## MnSe (P63/mmc), spins 90° spiral
HISS results
remark: doubtful: the result may owe much to the strain of another method's geometry
relative total energy (ferromagnetic start = 0): -131.6 meV per Mn atom